Calculations on ZnIn$_4$Ga$_5$ [C2] with r2SCAN yield a permittivity at 633 nm (ε1) of -43 and a permittivity at 633 nm (ε2) of 25.

Calculations on Y2Zn5Ga3 [P-4m2] with r2SCAN yield a permittivity at 633 nm (ε1) of -2.1 and a permittivity at 633 nm (ε2) of 22.

With r2SCAN, we obtain for AuAs [P4$_2$/mmc] a permittivity at 633 nm (ε1) of 4.9 and a permittivity at 633 nm (ε2) of 17.

With r2SCAN, we obtain for Sr2Ca6Ni [Fm-3m] a permittivity at 633 nm (ε1) of -8.5 and a permittivity at 633 nm (ε2) of 7.3.

With r2SCAN, we obtain for BaCu3S3 [Pm-3n] a permittivity at 633 nm (ε1) of 4.4 and a permittivity at 633 nm (ε2) of 0.45.

Calculations on tetragonal YC$_2$ with r2SCAN yield a permittivity at 633 nm (ε1) of -8.6 and a permittivity at 633 nm (ε2) of 0.79.

Calculations on La$_4$RhAgAu$_2$ [R$\bar{3}$m] with r2SCAN yield a permittivity at 633 nm (ε1) of 1.4 and a permittivity at 633 nm (ε2) of 19.

Calculations on HfNbBi [C2/m] with r2SCAN yield a permittivity at 633 nm (ε1) of 9.8 and a permittivity at 633 nm (ε2) of 23.

With r2SCAN, we obtain for LaPd3Rh4O12 [Im-3] a permittivity at 633 nm (ε1) of 9.8 and a permittivity at 633 nm (ε2) of 7.9.

With r2SCAN, we obtain for BaMg$_2$Ir [Cmcm] a permittivity at 633 nm (ε1) of -3.8 and a permittivity at 633 nm (ε2) of 15.

Calculations on Hf$_2$FeRh [P4/mmm] with r2SCAN yield a permittivity at 633 nm (ε1) of 3.4 and a permittivity at 633 nm (ε2) of 16.

With r2SCAN, we obtain for MgAg$_3$Ga$_3$ [R$\bar{3}$] a permittivity at 633 nm (ε1) of 3.9 and a permittivity at 633 nm (ε2) of 31.

With r2SCAN, we obtain for ReRh2Pt2 [I4/mmm] a permittivity at 633 nm (ε1) of -21 and a permittivity at 633 nm (ε2) of 36.

With r2SCAN, we obtain for Sc5Pt4Cu [P4/mmm] a permittivity at 633 nm (ε1) of -6.5 and a permittivity at 633 nm (ε2) of 6.4.

Calculations on Y$_2$MgPd$_2$ [Immm] with r2SCAN yield a permittivity at 633 nm (ε1) of -7.0 and a permittivity at 633 nm (ε2) of 12.

Calculations on SrYPd10 [Pmmm] with r2SCAN yield a permittivity at 633 nm (ε1) of -8.4 and a permittivity at 633 nm (ε2) of 20.

Calculations on Zr$_6$AgAu [I4/mmm] with r2SCAN yield a permittivity at 633 nm (ε1) of -9.3 and a permittivity at 633 nm (ε2) of 27.

With r2SCAN, we obtain for La$_2$Pd$_5$Zn$_{12}$ [R$\bar{3}$m] a permittivity at 633 nm (ε1) of -10 and a permittivity at 633 nm (ε2) of 14.

With r2SCAN, we obtain for La2MgIr5B2 [P4/mbm] a permittivity at 633 nm (ε1) of 5.5 and a permittivity at 633 nm (ε2) of 21.

Calculations on Mg5Ag4Ge [P4/mmm] with r2SCAN yield a permittivity at 633 nm (ε1) of -21 and a permittivity at 633 nm (ε2) of 19.

With r2SCAN, we obtain for Ni$_2$PdAl$_3$ [P4/mmm] a permittivity at 633 nm (ε1) of -1.4 and a permittivity at 633 nm (ε2) of 4.8.

Calculations on Ti$_4$AuGaN$_2$ [P$\bar{6}$m2] with r2SCAN yield a permittivity at 633 nm (ε1) of -0.24 and a permittivity at 633 nm (ε2) of 20.

With r2SCAN, we obtain for Ti$_4$WRu$_5$ [P4/mmm] a permittivity at 633 nm (ε1) of 19 and a permittivity at 633 nm (ε2) of 33.

With r2SCAN, we obtain for VW5Mo2 [I4/mmm] a permittivity at 633 nm (ε1) of -1.3 and a permittivity at 633 nm (ε2) of 25.

With r2SCAN, we obtain for WFeAl [I4mm] a permittivity at 633 nm (ε1) of 10 and a permittivity at 633 nm (ε2) of 24.

Calculations on Na$_2$Tl$_7$ [P$\bar{3}$1m] with r2SCAN yield a permittivity at 633 nm (ε1) of -20 and a permittivity at 633 nm (ε2) of 16.

With r2SCAN, we obtain for NbV$_5$W$_6$ [Immm] a permittivity at 633 nm (ε1) of -0.17 and a permittivity at 633 nm (ε2) of 25.

Calculations on ZrPd$_6$Sn [P4/mmm] with r2SCAN yield a permittivity at 633 nm (ε1) of 6.2 and a permittivity at 633 nm (ε2) of 30.

With r2SCAN, we obtain for Ba5Ge3F [I4/mcm] a permittivity at 633 nm (ε1) of 4.4 and a permittivity at 633 nm (ε2) of 16.

Calculations on Cs2NaCdF6 [Fm-3m] with r2SCAN yield a permittivity at 633 nm (ε1) of 3.7 and a permittivity at 633 nm (ε2) of 5.4.

Calculations on Ca$_2$SnP [Cmcm] with r²SCAN+rVV10 yield a permittivity at 633 nm (ε1) of 8.1 and a permittivity at 633 nm (ε2) of 14.

Calculations on Ce$_2$N$_2$H [P$\bar{3}$m1] with r2SCAN yield a permittivity at 633 nm (ε1) of 13 and a permittivity at 633 nm (ε2) of 1.8.